Simulation summary

NaLi₃Sr₂Te₄ (Cm)
functional: GGA-PBEsol
remark: doubtful
CBM effective mass: 0.59 m₀

Sc₂ZnSiO₆ (R3)
functional: HLE16
CBM effective mass: 2.97 m₀

Cs₂LiCdBr₅ (Cmc2₁)
functional: r2SCAN+rVV10
CBM effective mass: 0.48 m₀

C₆H₄O₄N₂·2H₂O (P-1)
functional: r2SCAN+rVV10
CBM effective mass: 1.90 m₀

Rb2Ca3Br8 (C2/m)
functional: r2SCAN+rVV10
CBM effective mass: 0.42 m₀

RbK₃Cd₂Sn₂ (Pm)
functional: r²SCAN
CBM effective mass: 0.55 m₀

Cs₃NaIn₂Br₆ (C2/m)
functional: r2SCAN+rVV10
CBM effective mass: 0.65 m₀

CdGa2Se3S (P1)
functional: r2SCAN+rVV10
CBM effective mass: 0.19 m₀

ordered Si₀.₅Sn₀.₅ (I-4)
functional: vdW-DF
CBM effective mass: 0.13 m₀

Ba₂LuUO₆ (Fm-3m)
functional: r2SCAN+U
CBM effective mass: 4.60 m₀

Ti₃TeI₄Br₃ (P3m1)
functional: r2SCAN+U+rVV10
CBM effective mass: 8.50 m₀

CsRb2YF6 (C2/m)
functional: r²SCAN
CBM effective mass: 0.55 m₀

KCuPu₂Cl₈ (P-1)
functional: r2SCAN+rVV10
CBM effective mass: 16.00 m₀

LiRaYO3 (Cmcm)
functional: r²SCAN
CBM effective mass: 0.53 m₀

Ba₃As₂O (Pbam)
functional: r2SCAN+rVV10
CBM effective mass: 0.90 m₀

MgZn₃Se₂STe (Cm)
functional: r²SCAN
CBM effective mass: 0.17 m₀

cubic double perovskite strontium aluminum niobate, under biaxial strain of +3% in the (001) plane, other dimensions fixed
functional: LAK
remark: doubtful
CBM effective mass: 1.07 m₀

RbNaLi₂Se₂ (P4mm)
functional: TASK
CBM effective mass: 0.37 m₀

double perovskite LiPr₂RuO₆
functional: r²SCAN
CBM effective mass: 3.00 m₀

Na₃Li₃MgBr₈ (R-3m)
functional: r2SCAN+rVV10
CBM effective mass: 0.34 m₀

Si₂H₇NS (Cc), +1.5% isotropic strain within the (001) plane
functional: rVV10
CBM effective mass: 0.52 m₀

CsHS (P21/m)
functional: HISS
CBM effective mass: 0.40 m₀

Cs₂HgPdF₆ (I4/mmm)
functional: r²SCAN
CBM effective mass: 1.80 m₀

Ba₂PbIrO₆ (C2/m)
functional: r²SCAN
CBM effective mass: 1.10 m₀

FeOCl-type zirconium nitride iodide
functional: r2SCAN+rVV10
CBM effective mass: 0.47 m₀

BaGeP2 (I-42d)
functional: r2SCAN+rVV10
CBM effective mass: 0.39 m₀

CaCu₃Cr₂Sb₂O₁₂ (Pn-3)
functional: r2SCAN+U
CBM effective mass: 6.00 m₀

PuTa₃O₁₀ (Fddd)
functional: r²SCAN
CBM effective mass: 10.00 m₀

Ca2GeAs2 (Cmc21)
functional: r²SCAN
CBM effective mass: 0.34 m₀

MnIn2IO8 (Cmmm)
functional: r²SCAN
CBM effective mass: 0.38 m₀

Al3BN2P2 (P-4m2)
functional: BEEF-vdW
remark: doubtful
CBM effective mass: 0.44 m₀

CaAg₂NiF₆ (Pmmn)
functional: r2SCAN+U
CBM effective mass: 0.55 m₀